DFT results

Formula  Symmetry  Theory  Remark  Result
Cr2SeTe  P4mm  DFT (r2SCAN)  another spin order may be lower  total magnetic moment per formula unit 0.66 μB
LaFeTe3  Pm-3m  DFT (PBE)  another spin order may be lower  net magnetisation per formula unit 2.78 μB
Cu2 F6 Fe1  P4$_{2}$/mnm  PBE+U  another spin order may be lower  total spin moment per formula unit 6.00 μB
As7 Cu1 In24 Te24  P1  r²SCAN+rVV10  -  magnetic moment 0.00 μB per formula unit
Bi3 Ca3 Na1  R3c  DFT (PBEsol)  -  total magnetic moment 0.00 μB per formula unit
Al1 Mn2 Ni3 S8  R$\bar{3}$m  DFT (r2SCAN)  another spin order may be lower  total spin moment per formula unit 6.52 μB
Mo1 O6 V1 Y2  P2$_{1}$/c  r²SCAN+U  -  net magnetic moment 1.0 μB per formula unit
Co1 Pd3  C2/c  DFT (LDA)  another spin order may be lower  magnetic moment 3.03 μB per formula unit